Li4Pd (C2/m) / r²SCAN / magnetic moment 0.00 μB per atom
MnFe4Pd2Ni (P4/mmm) / TPSS / magnetic moment 2.01 μB per atom
UNiGe (Pnma) / r²SCAN / magnetic moment 0.00 μB per atom
BiNOF6 (R3) / r2SCAN+rVV10 / magnetic moment 0.00 μB per atom
Sc3Ir4Ga (Pmmm) / r²SCAN / magnetic moment 0.00 μB per atom
Mn2AlCr3S8 (R-3m) / r²SCAN / magnetic moment 0.00 μB per atom
HfW24O50 (P1) / r2SCAN+U (remark: the magnetic order is undecided) / magnetic moment 0.00 μB per atom
MnPt7 (I4/mmm), under uniaxial strain of +2.25% in the [001] direction, other dimensions fixed / r²SCAN / magnetic moment 0.00 μB per atom
CrGa2Sb2 (Ibam) / r²SCAN / magnetic moment 0.00 μB per atom
FeRhPdCu (F-43m) / r²SCAN / magnetic moment 1.09 μB per atom
MoW3O8 (Pm-3m) / PBEsol+SOC (remark: doubtful: a missing or small moment may come from starting with too little spin, or none) / magnetic moment 0.00 μB per atom
ZnPuCl6 (P-31m) / r2SCAN+rVV10 / magnetic moment 0.50 μB per atom
CoPO3F·3H2O (P-1) / r2SCAN+U+rVV10 / magnetic moment 0.00 μB per atom
SrAu2O4 (I4_1/a) / r2SCAN+U / magnetic moment 0.00 μB per atom
CuIn15O24 (R-3) / r²SCAN (remark: the magnetic order is undecided) / magnetic moment 0.05 μB per atom
Gd2CrSiO8 (I-4m2) / r²SCAN (remark: the magnetic order is undecided) / magnetic moment 0.00 μB per atom